DFT results

Task: estimate the rev-vdW-DF2 result for Ta6WSi (Pm-3).
Answer: volume 17.1 A^3/atom

Q: What does TM give for Al2PAs (Pmc21)?
A: The volume is 21.4 A^3/atom.

Task: estimate the r2SCAN+SOC result for Ta3NbVN5 (P3m1).
Answer: volume 10.4 A^3/atom

Q: What does PBEsol give for Ti3C (Cmcm)?
A: The volume is 13.0 A^3/atom.

Q: What does SevenNet-0 (machine-learned potential) give for YNi2Ge (P63/mmc)?
A: The volume is 16.2 A^3/atom.

Task: estimate the r2SCAN result for ThBrF3 (Pnma).
Answer: volume 17.4 A^3/atom

Task: estimate the LDA result for MgSnZn2Te4 (I-4).
Answer: volume 31.6 A^3/atom

Task: estimate the r2SCAN result for LaCoNiSi2 (I-4m2).
Answer: volume 16.3 A^3/atom

Task: estimate the r2SCAN result for CsTlPb(CO3)AtF (R3m).
Answer: volume 26.1 A^3/atom

Q: What does r2SCAN give for HfCoPdZn (F-43m)?
A: The volume is 15.0 A^3/atom.

Task: estimate the vdW-DF2 result for spinel Ag2WO4.
Answer: volume 16.1 A^3/atom

Q: What does LDA give for B2 RhAl (Pm-3m)?
A: The volume is 12.9 A^3/atom.